{"formula": "lithiated spinel LiTiO₂", "case": "u: 5.5, j: 0.1, bands: r2scan, kelvin: 600", "xc": "r²SCAN+DMFT on the frontier bands at 600 K with U = 5.5 eV and J = 0.1 eV", "instantaneous on-site magnetic moment along a single axis from dynamical mean-field theory applied to the frontier bands [μB]": 1}
{"formula": "Ruddlesden-Popper Sr3Mo2O7", "sg": "I4/mmm", "case": "bands: r2scan, kelvin: 600", "xc": "r²SCAN+DMFT on the frontier bands at 600 K", "instantaneous on-site magnetic moment along a single axis from dynamical mean-field theory applied to the frontier bands [μB]": 1.55}